La₂Pt₆Si (C2/m) was studied in r²SCAN, where its mean atoms-in-molecules (AIM) charge on La equals 1.66 e, its mean atoms-in-molecules (AIM) charge on Pt equals -0.76 e and its mean atoms-in-molecules (AIM) charge on Si equals 1.25 e.
Within r2SCAN+U shifted to the HSE06 gap, Fe2PaTiO6 (P1) is found to have a refractive index at 589 nm in a direction 32° from the b axis of 2.23, a real part of the refractive index at 589 nm with the electric field 58° off the a axis of 2.29 and a real part of the refractive index at 589 nm with the electric field 49° off the a axis of 2.39.
Within r2SCAN+rVV10, Mg₁₂Zn₃MoTe₁₆ (I4̄2m) is found to have a K0 of 40 GPa.
Within HSE06, L12 FePd₃ (at a pressure of 7.5 GPa) is found to have a density of states within about 0.2 eV of the Fermi energy of 0.351 states/eV per atom, a degree of spin polarisation around EF of -37.45 % and a largest single-site spin moment (m_max) of 3.818 μB. When FePd3 (AuCu3 type, Pm-3m) at ambient pressure is measured, the ordered moment is 2.73 μB (for Fe, literature value, atomic order possibly incomplete).